BaPdTe [#194], point defect Sr_Ba, 1/8 substitution / HSE06 / calculated largest energy gap near the Fermi level: 0.565 eV / calculated HOMO-LUMO energy gap ΔEHL: 0.565 eV
Sr2TiO(PO4)2 [Cc], Nb on Ti's site / r2SCAN with HSE06 band edges (remark: further charges may be stable) / zero-phonon transition energy for hole capture by the q = 0 defect: 3.63 eV / lattice reorganization energy λ (h⁺ capture, initial q = 0): 0.85 eV / mean phonon energy Eph for capture of a hole by the 0 charge state: 96 meV / lower bound to the Huang-Rhys S factor for hole capture at a centre in charge state 0: 8.8 / free-to-bound emission peak (radiative hole capture, initial q = 0): 2.78 eV